DFT results

Formula	Symmetry	Functional	Remark	Result
tribarium silicate	#140	r2SCAN+rVV10	-	conventional cell volume (36 atoms) 591.5 Å³; volume per atom 16.43 Å³
CoMn3O8	#6	r2SCAN+U	-	conventional cell volume (Z = 1) 117.5 Å³; volume per atom 9.790 Å³
V2MoNiSi2	#160	PBEsol	-	conventional cell volume (hexagonal axes, Z = 3) 246.0 Å³
Nb4Ta3Mo2	P-3m1	r2SCAN	-	conventional cell volume (Z = 1) 156.4 Å³
CaMgFe3Si3N8	P-4	r2SCAN	-	conventional cell volume 177.9 Å³; number of formula units Z 1; volume per atom 11.12 Å³
ZnHgTe2	#160	PET-OMAD-S (machine-learned potential)	-	conventional cell volume (hexagonal axes) 374.6 Å³; number of formula units Z 3
CsK4H5	#12	PBEsol	-	conventional cell volume (20 atoms) 475.4 Å³
dibarium stannate	#70	HSE06	-	conventional cell volume 1129 Å³; number of atoms in the cell 56
CuAu-ordered InGaSb2	P-4m2	PBEsol	-	conventional cell volume 126.2 Å³; number of formula units Z 1
cubic K2TeCl6	Fm-3m	PBEsol	doubtful	conventional cell volume (Z = 4) 1024 Å³; volume per atom 28.44 Å³
chlorine azide	#57	HSE06+D3	-	conventional cell volume (Z = 4) 328.6 Å³
NdPtGe	#109	PBE	-	conventional cell volume 270.2 Å³; number of atoms in the cell 12; volume per atom 22.52 Å³
MgZn4Te5	#160	PBEsol	-	conventional cell volume (hexagonal axes) 867.9 Å³; number of formula units Z 3
Sn3Pb3C4Ge2	#25	r2SCAN	-	conventional cell volume (12 atoms) 255.2 Å³; volume per atom 21.26 Å³
niobium digermanide	#139	r2SCAN	-	conventional cell volume 97.58 Å³; number of atoms in the cell 6
InGa2N3	#186	PBEsol	-	conventional cell volume (12 atoms) 152.4 Å³